First-principles data

compound & method & remark & harmonic specific heat at 100 K [J/(g K)] & harmonic specific heat at 150 K [J/(g K)] & harmonic specific heat at 200 K [J/(g K)] & harmonic specific heat at 250 K [J/(g K)] & harmonic specific heat at room temperature [J/(g K)] & harmonic specific heat at 400 K [J/(g K)] \\
\hline
amorphous Ge40Sb26Se20Te14 & r2SCAN+rVV10 & a learned potential made the glass & 0.196 & 0.228 & 0.242 & 0.250 & 0.254 & 0.258 \\
amorphous Al60La24Ca16 oxide & r2SCAN+rVV10 & a learned potential made the glass & 0.218 & 0.332 & 0.423 & 0.494 & 0.549 & 0.622 \\